Simulation summary

Ce2UTaN4 [P2/m] by r²SCAN -> conventional cell volume 111.2 Å³, number of atoms in the cell 8
Cr [Im-3m] by r²SCAN -> conventional cell volume 22.65 Å³, number of atoms in the cell 2